Calculated properties

Task: estimate the DFT (r2SCAN) result for S on O's site next to Ta on Hf's site in monoclinic HfO2 (space group P21/c) (remark: S_O–Ta_Hf(+5) may not be converged; the host may rearrange around S_O–Ta_Hf(+5); a level of S_O–Ta_Hf may be missing).
Answer: metastable transition level above valence band (+6/+5) -0.47 eV and metastable transition level above valence band (+5/+4) 0.98 eV

Q: What does hybrid DFT (HSE06) give for C substituting for O in hexagonal lanthanum(III) oxide (remark: the host may rearrange around C_O(+6); C_O(+6) may not be converged)?
A: The metastable transition level above valence band (+6/+5) is 3.35 eV and the metastable transition level below conduction band (+6/+5) is 1.96 eV.

Q: What does hybrid DFT (HSE06) give for F on O's site next to a vacancy of Ti in anatase TiO2 (space group I41/amd) (remark: the host may rearrange around F_O–v_Ti(+1); the host may rearrange around F_O–v_Ti(0))?
A: The metastable transition level above valence band (+1/0) is 2.04 eV and the metastable transition level below conduction band (+1/0) is 1.61 eV.

Q: What does DFT (r2SCAN) give for Ca substituting for Zr in monoclinic zirconium oxide?
A: The metastable transition level above valence band (-1/-2) is 0.23 eV.